Simulation summary

When triclinic C$_{2}$H$_{12}$F$_{6}$N$_{2}$O$_{6}$P$_{2}$U$_{2}$ [P$\bar{1}$] is calculated with r²SCAN+rVV10, the elastic constant C$_{11}$ is 63.8 GPa, the elastic constant C$_{12}$ is 32.9 GPa, the elastic constant C$_{13}$ is 26.3 GPa, the elastic constant C$_{22}$ is 89.3 GPa, the elastic constant C$_{23}$ is 32.9 GPa and the elastic constant C$_{33}$ is 45.6 GPa.
When orthorhombic CaVO3 [Pnma] is calculated with r²SCAN+U, the elastic constant C$_{11}$ is 307 GPa, the elastic constant C$_{12}$ is 133 GPa, the elastic constant C$_{13}$ is 137 GPa, the elastic constant C$_{22}$ is 295 GPa, the elastic constant C$_{23}$ is 111 GPa and the elastic constant C$_{33}$ is 308 GPa.
When triclinic C$_{14}$H$_{14}$CuN$_{8}$O$_{12}$ [P$\bar{1}$] is calculated with r²SCAN+rVV10, the elastic constant C$_{44}$ is 23.2 GPa, the elastic constant C$_{55}$ is 4.7 GPa, the elastic constant C$_{66}$ is 8.5 GPa, the elastic constant C$_{14}$ is -2.2 GPa, the elastic constant C$_{15}$ is -1.7 GPa and the elastic constant C$_{16}$ is 0.9 GPa.
We ran r2SCAN on trigonal BaGa$_{2}$H$_{2}$ [P$\bar{3}$m1] and found that its elastic constant C$_{11}$ is 121 GPa, its elastic constant C$_{12}$ is 20.0 GPa, its elastic constant C$_{13}$ is 20.8 GPa, its elastic constant C$_{33}$ is 66.4 GPa, its elastic constant C$_{44}$ is 44.3 GPa and its elastic constant C$_{14}$ is -16.8 GPa.
When tetragonal Zr$_{2}$NbAg [P4/mmm] is calculated with r2SCAN, the elastic constant C$_{11}$ is 146 GPa, the elastic constant C$_{12}$ is 121 GPa, the elastic constant C$_{13}$ is 93.5 GPa, the elastic constant C$_{33}$ is 123 GPa, the elastic constant C$_{44}$ is 57.1 GPa and the elastic constant C$_{66}$ is 37.8 GPa.
When ScAuZn11 [C2/m] is calculated with r2SCAN, the elastic constant C$_{46}$ is 2.4 GPa.
We ran r2SCAN on monoclinic Cr$_{3}$Se$_{2}$S$_{2}$ [C2/m] and found that its elastic constant C$_{46}$ is -2.9 GPa.
We ran r²SCAN+rVV10 on monoclinic La$_{6}$SbSe$_{5}$ [C2/m] and found that its elastic constant C$_{11}$ is 118 GPa, its elastic constant C$_{12}$ is 38.8 GPa, its elastic constant C$_{13}$ is 57.9 GPa, its elastic constant C$_{22}$ is 119 GPa, its elastic constant C$_{23}$ is 58.1 GPa and its elastic constant C$_{33}$ is 99.3 GPa.
We ran r2SCAN on orthorhombic FeNi$_{4}$Pt [Cmmm] and found that its elastic constant C$_{11}$ is 302 GPa, its elastic constant C$_{12}$ is 178 GPa, its elastic constant C$_{13}$ is 175 GPa, its elastic constant C$_{22}$ is 288 GPa, its elastic constant C$_{23}$ is 171 GPa and its elastic constant C$_{33}$ is 308 GPa.
We ran r²SCAN+U+rVV10 on monoclinic molybdenum oxytrichloride (MoOCl$_{3}$) [P2$_{1}$/c] and found that its elastic constant C$_{44}$ is 7.5 GPa, its elastic constant C$_{55}$ is 5.8 GPa, its elastic constant C$_{66}$ is 3.7 GPa, its elastic constant C$_{15}$ is 2.7 GPa, its elastic constant C$_{25}$ is -2.0 GPa and its elastic constant C$_{35}$ is -0.7 GPa.
We ran r²SCAN+U on monoclinic Sc$_{2}$V$_{4}$O$_{9}$ [P2/c] and found that its elastic constant C$_{44}$ is 71.3 GPa, its elastic constant C$_{55}$ is 93.7 GPa, its elastic constant C$_{66}$ is 80.6 GPa, its elastic constant C$_{15}$ is 1.2 GPa, its elastic constant C$_{25}$ is 1.7 GPa and its elastic constant C$_{35}$ is 4.2 GPa.
When triclinic Cs$_{4}$Th$_{2}$(P$_{2}$S$_{6}$)$_{3}$ [P$\bar{1}$] is calculated with r²SCAN+rVV10, the elastic constant C$_{24}$ is -0.9 GPa, the elastic constant C$_{25}$ is -0.5 GPa, the elastic constant C$_{26}$ is -5.1 GPa, the elastic constant C$_{34}$ is 3.1 GPa, the elastic constant C$_{35}$ is -4.0 GPa and the elastic constant C$_{36}$ is -0.7 GPa.
We ran r2SCAN on rhombohedral RbIn$_{3}$Cr$_{2}$O$_{8}$(OH)$_{6}$ [R$\bar{3}$m] and found that its elastic constant C$_{11}$ is 102 GPa, its elastic constant C$_{12}$ is 29.6 GPa, its elastic constant C$_{13}$ is 16.6 GPa, its elastic constant C$_{33}$ is 45.3 GPa, its elastic constant C$_{44}$ is 20.6 GPa and its elastic constant C$_{14}$ is 0.2 GPa.
We ran r2SCAN on orthorhombic Cr$_{2}$IrB$_{2}$ [Pnnm] and found that its elastic constant C$_{11}$ is 400 GPa, its elastic constant C$_{12}$ is 89.5 GPa, its elastic constant C$_{13}$ is 162 GPa, its elastic constant C$_{22}$ is 504 GPa, its elastic constant C$_{23}$ is 174 GPa and its elastic constant C$_{33}$ is 307 GPa.
We ran r2SCAN on petedunnite (CaZnSi$_{2}$O$_{6}$) [C2/c] and found that its elastic constant C$_{44}$ is 73.5 GPa, its elastic constant C$_{55}$ is 51.2 GPa, its elastic constant C$_{66}$ is 56.9 GPa, its elastic constant C$_{15}$ is 24.7 GPa, its elastic constant C$_{25}$ is 16.5 GPa and its elastic constant C$_{35}$ is 21.3 GPa.
When YNpO4(OH)2 [P-1] is calculated with r2SCAN, the elastic constant C$_{24}$ is 12.0 GPa, the elastic constant C$_{25}$ is 7.9 GPa, the elastic constant C$_{26}$ is -3.1 GPa, the elastic constant C$_{34}$ is -12.5 GPa, the elastic constant C$_{35}$ is -3.6 GPa and the elastic constant C$_{36}$ is -2.6 GPa.
When orthorhombic Sr$_{5}$(BO$_{3}$)$_{3}$Br [C222$_{1}$] is calculated with r2SCAN, the elastic constant C$_{11}$ is 161 GPa, the elastic constant C$_{12}$ is 45.4 GPa, the elastic constant C$_{13}$ is 59.0 GPa, the elastic constant C$_{22}$ is 104 GPa, the elastic constant C$_{23}$ is 54.2 GPa and the elastic constant C$_{33}$ is 119 GPa.
When β-K2SO4-type cesium selenate is calculated with r2SCAN, the elastic constant C$_{44}$ is 10.6 GPa, the elastic constant C$_{55}$ is 12.7 GPa and the elastic constant C$_{66}$ is 12.0 GPa.
We ran r2SCAN on orthorhombic Nb$_{3}$SiB [Cmcm] and found that its elastic constant C$_{11}$ is 338 GPa, its elastic constant C$_{12}$ is 174 GPa, its elastic constant C$_{13}$ is 110 GPa, its elastic constant C$_{22}$ is 271 GPa, its elastic constant C$_{23}$ is 146 GPa and its elastic constant C$_{33}$ is 410 GPa.
When Rb2ZnGeSe4 [I-42m] is calculated with r²SCAN+rVV10, the elastic constant C$_{11}$ is 47.0 GPa, the elastic constant C$_{12}$ is 15.2 GPa, the elastic constant C$_{13}$ is 11.0 GPa, the elastic constant C$_{33}$ is 87.3 GPa, the elastic constant C$_{44}$ is 14.4 GPa and the elastic constant C$_{66}$ is 11.0 GPa.
We ran r2SCAN on MnCo6P4 [P-6m2] and found that its elastic constant C$_{11}$ is 380 GPa, its elastic constant C$_{12}$ is 141 GPa, its elastic constant C$_{13}$ is 147 GPa, its elastic constant C$_{33}$ is 332 GPa and its elastic constant C$_{44}$ is 91.5 GPa.
When monoclinic CuCdAlS$_{3}$ [Cm] is calculated with r2SCAN, the elastic constant C$_{11}$ is 125 GPa, the elastic constant C$_{12}$ is 45.1 GPa, the elastic constant C$_{13}$ is 58.2 GPa, the elastic constant C$_{22}$ is 122 GPa, the elastic constant C$_{23}$ is 57.6 GPa and the elastic constant C$_{33}$ is 114 GPa.
We ran r²SCAN+rVV10 on monoclinic Ta$_{2}$VS$_{6}$ [Cm] and found that its elastic constant C$_{11}$ is 189 GPa, its elastic constant C$_{12}$ is 55.6 GPa, its elastic constant C$_{13}$ is 7.5 GPa, its elastic constant C$_{22}$ is 188 GPa, its elastic constant C$_{23}$ is 7.5 GPa and its elastic constant C$_{33}$ is 45.0 GPa.
We ran r²SCAN+U on monoclinic In$_{2}$V$_{2}$O$_{7}$ [Cm] and found that its elastic constant C$_{11}$ is 214 GPa, its elastic constant C$_{12}$ is 116 GPa, its elastic constant C$_{13}$ is 82.2 GPa, its elastic constant C$_{22}$ is 183 GPa, its elastic constant C$_{23}$ is 113 GPa and its elastic constant C$_{33}$ is 187 GPa.
When monoclinic Zr$_{8}$C$_{3}$O$_{2}$ [C2/m] is calculated with r2SCAN, the elastic constant C$_{46}$ is 5.4 GPa.
When monoclinic Ag$_{2}$Zn$_{3}$Al$_{2}$ [C2/m] is calculated with r2SCAN, the elastic constant C$_{11}$ is 153 GPa, the elastic constant C$_{12}$ is 81.7 GPa, the elastic constant C$_{13}$ is 79.0 GPa, the elastic constant C$_{22}$ is 98.5 GPa, the elastic constant C$_{23}$ is 69.1 GPa and the elastic constant C$_{33}$ is 141 GPa.
When triclinic K$_{2}$Cu$_{3}$Ge$_{5}$O$_{14}$ [P$\bar{1}$] is calculated with r2SCAN, the elastic constant C$_{11}$ is 96.8 GPa, the elastic constant C$_{12}$ is 30.0 GPa, the elastic constant C$_{13}$ is 42.4 GPa, the elastic constant C$_{22}$ is 131 GPa, the elastic constant C$_{23}$ is 37.9 GPa and the elastic constant C$_{33}$ is 142 GPa.
We ran r2SCAN on In7Ga2Bi2 [C2/m] (remark: elastically unstable) and found that its elastic constant C$_{11}$ is 48.0 GPa, its elastic constant C$_{12}$ is 35.0 GPa, its elastic constant C$_{13}$ is 40.7 GPa, its elastic constant C$_{22}$ is 48.0 GPa, its elastic constant C$_{23}$ is 38.7 GPa and its elastic constant C$_{33}$ is 45.9 GPa.
We ran r2SCAN on tetragonal KLiMgS$_{2}$ [I$\bar{4}$m2] and found that its elastic constant C$_{11}$ is 74.0 GPa, its elastic constant C$_{12}$ is 7.7 GPa, its elastic constant C$_{13}$ is 11.8 GPa, its elastic constant C$_{33}$ is 47.8 GPa, its elastic constant C$_{44}$ is 3.7 GPa and its elastic constant C$_{66}$ is 22.9 GPa.
We ran r2SCAN on tetragonal Ta$_{9}$VO$_{25}$ [I$\bar{4}$] and found that its elastic constant C$_{11}$ is 316 GPa, its elastic constant C$_{12}$ is 95.7 GPa, its elastic constant C$_{13}$ is 123 GPa, its elastic constant C$_{33}$ is 369 GPa, its elastic constant C$_{44}$ is 55.4 GPa and its elastic constant C$_{66}$ is 135 GPa.
When monoclinic C$_{2}$H$_{2}$BrN$_{3}$Zn [P2$_{1}$/c] is calculated with r²SCAN+rVV10, the elastic constant C$_{11}$ is 20.4 GPa, the elastic constant C$_{12}$ is 15.4 GPa, the elastic constant C$_{13}$ is 7.7 GPa, the elastic constant C$_{22}$ is 27.0 GPa, the elastic constant C$_{23}$ is 11.6 GPa and the elastic constant C$_{33}$ is 22.9 GPa.
When hexagonal Sc$_{2}$BiSb [P6$_{3}$/mmc] is calculated with r²SCAN+rVV10, the elastic constant C$_{11}$ is 109 GPa, the elastic constant C$_{12}$ is 43.7 GPa, the elastic constant C$_{13}$ is 51.1 GPa, the elastic constant C$_{33}$ is 115 GPa and the elastic constant C$_{44}$ is 59.0 GPa.